Q: What does HSE06 + SOC give for hole transport in InN?
A: The Seebeck coefficient at 300 K (doping 1e+18 per cm³) is 609 μV/K, the Seebeck coefficient at 300 K (doping 1e+19 per cm³) is 412 μV/K, the Seebeck coefficient at 300 K (doping 1e+20 per cm³) is 222 μV/K and the Seebeck coefficient at 300 K (doping 1e+21 per cm³) is 74 μV/K.